First-principles data

Mn₂MgCaO₄ (space group Pmn2₁)
functional: r²SCAN, with HSE06's ε∞
largest longitudinal piezoelectric voltage coefficient: 228.9 mV m/N
largest coupling of a longitudinal thickness vibration: 16.2 %
largest coupling of a shear thickness vibration: 32.2 %
largest harvesting figure e31,f²/ε: 31.8 GPa